Calculations on Pd15MnHf4 in P4/mmm with r2SCAN yield a D(E_F) of 0.16 per eV per atom. With r2SCAN, we obtain for Sr2SbAsO6 in C2/m an E_form of -2.19 eV atom⁻¹. With r²SCAN+rVV10, we obtain for Li3SbSe4 in I-42m an electron effective mass of 0.84 m_e. With r2SCAN, we obtain for HgAg2GeSe4 in I-42m a ρ of 6.28 g/cm^3, an energy relative to the most stable decomposition products of 8 meV per atom and a crystal binding energy relative to isolated atoms of 2.77 eV atom⁻¹. With r2SCAN, we obtain for ordered Ba1.5Sr0.5Zn in P4/mmm a magnetic moment of 0.11 Bohr magnetons per atom. With r2SCAN, we obtain for CaAs2O6(0001) surface in P-31m (a half layer of Ca termination above 3 O) an outward displacement of the outermost Ca atoms relative to the slab centre of -0.45 angstrom. With r2SCAN, we obtain for TaV3Ga2C2 in P3m1 a bulk resistivity at room temperature of 26.9 μΩ cm. Calculations on Ga2ZnLa5 in I4/mcm with r2SCAN yield a μ_0M of 0.053 T and a spin polarization at the Fermi level of 5 %. With r²SCAN+D4, we obtain for a two-dimensional structure of AgBrCl in P21/m (2 layers) an energy of cleavage of 0.21 J/m2. With r²SCAN+SOC, we obtain for Al4V4Nb3Ta in Pmm2 (+1% biaxial strain in the (001) plane) a density of states N(E) averaged over approximately E_F ± 0.4 eV of 0.826 states/eV per atom, an elastic strain energy of 2.835 meV per atom and an average in-plane stress (tensile positive) of 2.965 GPa. Calculations on Al5W in R-3c with r2SCAN yield a V_zz(W) of 12.0 ×10²¹ V/m² and an asymmetry parameter of the electric field gradient at W of 0.00. With PBEsol, we obtain for AlScCs2Te4 in C2 (+2% biaxial strain in the (001) plane) a lowest ω_opt(Γ) (< 0 if imaginary) of 22.51 cm⁻¹, an average high-frequency dielectric constant of 4.870 and a long-wavelength index of refraction (isotropic average) of 2.207. Calculations on BeCdS2(001) surface in I-42d (Cd (out of CdBe) termination above 2 S, from the bulk band edges) with r2SCAN yield an E_vac − E_VBM of 5.64 eV. With r²SCAN+rVV10, we obtain for C18H14F4N2O2 in P-1 an effective electron mass at 29° to the a direction of 5.1 m_e, an effective electron mass m*_e (∥ [1−11]) of 8.8 m_e and a conduction-band effective mass at 17° from [1−1−1] of 27 m_e. With HSE06, we obtain for a Mg_In-C_O pair in c-diindium trioxide (remark: C_O–Mg_In(+3) has rearranged away from the named sites; at or just beyond a band edge in HSE06) a (3+/0) CTL above the VBM of 2.91 eV and a (3+/0) CTL below the CBM of -0.31 eV. Calculations on ordered Cd0.5Zn0.5S in I-42d with r2SCAN yield a NLO coefficient d_powder of 11.1 pm/V, a max. d_SHG (all polarizations parallel) of 15.1 pm/V and a Miller's delta of 0.122 pm/V. With r2SCAN, we obtain for AmFr5O6 in C2/m an average volume per atom of 25.1 A^3/atom. With r2SCAN, we obtain for SrRh in P63/mmc a bulk modulus K of 59 GPa. Calculations on Zr2Sc3 in C2/m with r2SCAN yield a worst-axis ρ_0λ of 38.8 ×10⁻¹⁶ Ω m² and a spin polarization of the current of 9 %. Calculations on mobile holes (h⁺) in Bi2Ba2O5 in P4/mmm with r²SCAN + SOC (remark: The undoped crystal's own electrons and holes change the coefficient by 10 μV/K or more up to 10²⁰ per cm³ at 300 K, up to 10²⁰ at 600 K and up to 10²⁰ at 900 K, and the second set's often at heavier doping and lower temperature too. Those values, of which some even have their sign reversed, hang on the overlap, and on giving electrons and holes the same relaxation time. r2SCAN can close a real gap. HSE06 gives these bands no gap) yield a thermoelectric power (TEP) at 900 K with doping of 1e+18 per cubic centimetre of -33 μV K⁻¹, a thermoelectric power (TEP) at 900 K with doping of 1e+19 per cubic centimetre of -33 μV K⁻¹, a thermoelectric power (TEP) at 900 K with doping of 1e+20 per cubic centimetre of -27 μV K⁻¹ and a thermoelectric power (TEP) at 900 K with doping of 1e+21 per cubic centimetre of 31 μV K⁻¹. Calculations on Zr4InSbN2 in P-6m2 with r2SCAN yield a per-atom electron population of the occupied Sb(5s) states of 1.5, a centre of gravity of the occupied Sb 5s states with respect to the Fermi energy of -10.14 eV, a per-atom electron population of the occupied Sb(5p) states of 3.5, a centre of gravity of the occupied Sb 5p states with respect to the Fermi energy of -3.55 eV, a per-atom electron population of the occupied N(2p) states of 4.0 and a centre of gravity of the occupied N 2p states with respect to the Fermi energy of -5.41 eV. Calculations on Rb2LiPuI5 in Cmc21 with r²SCAN+U yield a μ_0M of 0.18 T. Calculations on a random solid solution of AgAl0.9In0.1Te2 in I-42d with r²SCAN+rVV10 yield an average volume per atom of 30.6 A^3/atom. With r²SCAN+rVV10, we obtain for LaYS3 in Pnma a b-axis hole effective mass of 0.31 m_e, an effective hole mass along the crystallographic c axis of 1.6 m_e and a hole mass along the a-axis of 1.8 m_e. With r2SCAN, we obtain for CrB-type GaSc(110) surface (Ga termination above Sc) a mean of the two principal surface stresses (tension positive) of -0.1 N/m. With r²SCAN+rVV10, we obtain for SnBiTlBr6 in P42nm a calculated lowest direct bandgap of 2.21 eV and a calculated band gap in the presence of spin-orbit coupling of 1.28 eV. Calculations on Pt4Ni3Mo2 in C2/m with r2SCAN yield a bare intraband plasma frequency ħω_p of 3.50 eV, a minimum principal-axis bare plasma energy ħω_p,min of 2.68 eV, an α_s (opaque sample) of 33 %, a daylight transmittance of a 10 nm film of 7 %, a bandwidth of hyperbolic dispersion of 0.00 eV and an interband ε_2 averaged over 800–2500 nm of 59. Calculations on V_As in CuSrAs in P63/mmc (in the growth that favours it most) with r²SCAN with HSE06 band edges (remark: further charges may be stable) yield a formation energy with the Fermi level at midgap of 2.49 eV. Calculations on β-Al0.25Ga1.75O3/β-AlIn0.5Ga0.5O3 on β-Al1.25In0.5Ga0.25O3(010) with a dielectric-dependent hybrid + SOC (remark: this method failed a lab check: barrier for holes) yield a ΔE_v (β-Al0.25Ga1.75O3 relative to β-AlIn0.5Ga0.5O3) of 0.122 eV. Calculations on interstitial Ag in AgScSe2 in P-3m1 with r²SCAN with HSE06 band edges yield a (+/0) CTL above the VBM of 1.50 eV and a (+/0) CTL below the CBM of 0.02 eV. Calculations on Ni6MgAs3P in P-6m2 with r2SCAN yield a worst-axis ρ_0λ of 17.2 ×10⁻¹⁶ Ω m². Calculations on Zr3CSbN in P-3m1 with r2SCAN yield an average volume per atom of 15.9 A^3/atom.